formula & symmetry & theory & laser power converter efficiency at a wavelength of 638 nm [%] & FF under 638 nm laser irradiation [%] & I$_{sc}$ per watt of incident laser power at 638 nm [mA/W] & open-circuit voltage (V$_{OC}$) at a laser wavelength of 638 nm [V] \\
\hline
Sr2Sn & Pnma & a photovoltaic cell's simulation (drift-diffusion, with HSE06's gap and AMSET on r2SCAN's bands) & 6.27 & 56 & 514 & 0.22 \\